compound  space group  method  result
BiSbSTe<sub>2</sub>  Cm, monoclinic  PBEsol  volume of the unit cell (20 atoms) 595.7 Å³
SrMoSe4  I41/a  PET-OMAD-S (machine-learned potential)  volume of the unit cell 677.2 Å³; number of formula units Z 4; volume per atom 28.21 Å³
CaYS<sub>2</sub> (calcium yttrium sulfide)  P4/mmm, tetragonal  TM  volume of the unit cell (Z = 1) 86.06 Å³
Cs<sub>6</sub>As<sub>2</sub>Se<sub>7</sub>  P2<sub>1</sub>/m, monoclinic  HSE06+D3  volume of the unit cell (30 atoms) 1136 Å³